DFT results

hybrid DFT (HSE06) gives PtTiS4 [C2/m] a computed single-layer band gap of 1.32 eV.
DFT (r2SCAN) gives CsSrSbO3 [P213] a compression modulus of 32 GPa.
r2SCAN+rVV10 predicts that a (42-3)-oriented surface of ordered Mg0.6Hg0.4Se [C2] has a surface energy per unit area of 0.5 J m-2.
DFT (r2SCAN) predicts that Sc2RuZn3 [P63/mmc] has a heat of formation of -0.4 eV/atom.
r2SCAN+rVV10 with HSE06 band edges predicts that Zr3Al3C5 (0001)/CrCl3 (0001) (remark: this method failed a lab check: a barrier's change between two metals on one substrate) has an electron Schottky barrier of 1.21 eV and a hole Schottky barrier of 2.70 eV.
r2SCAN-L predicts that Cd3BeSeTe3 [Pmm2] has a computed smallest valence-to-conduction band gap at the same k-point of 1.229 eV.
DFT (r2SCAN) gives Mn2AlCr3S8 [R-3m] (at a temperature of 600 K) a phonon thermal conductivity of 7.6 W m-1 K-1, a lattice thermal conductivity κ_pure of isotopically pure material of 7.6 W m-1 K-1, a lattice thermal conductivity of a polycrystal with 100 nm grains of 4.5 W m-1 K-1, a lattice thermal diffusivity of 3.5 mm²/s, a volumetric heat capacity at constant volume of 2.17 MJ/(m³ K) and a heat-capacity-weighted anharmonic linewidth (% of frequency) of 1.6.
r2SCAN0 gives Ba2MgS2BrCl [I4mm] a Ba2MgS2Br2–Ba2MgS2Cl2 mixing energy (I4/mmm endmembers as reference) of 1.497 meV per atom.